Simulation summary

Q: What does r2SCAN meta-GGA give for a (1 1 2)-oriented D022 tantalum trialuminide surface (I4/mmm) (TaAl3-terminated, with TaAl3 beneath)?
A: The Ta surface-atom displacement along the outward normal, referenced to the slab center is -0.08 angstrom.